First-principles data

formula & space group & method & result \\
\hline
Al2ZrN2 & R-3m & r²SCAN+D3(BJ) & unit cell volume (hexagonal axes, 15 atoms) 172.3 Å³ \\
CoNi6Ga & P4/mmm & r2SCAN & unit cell volume 86.88 Å³; number of atoms in the cell 8 \\